Calculated properties

Ti(SeO$_3$)$_2$ (P2$_1$/c), electrons as charge carriers by r2SCAN+SOC => Seebeck coefficient at 900 K (doping 1e+18 per cm³) -796 μV/K, Seebeck coefficient at 900 K (doping 1e+19 per cm³) -598 μV/K, Seebeck coefficient at 900 K (doping 1e+20 per cm³) -399 μV/K, Seebeck coefficient at 900 K (doping 1e+21 per cm³) -201 μV/K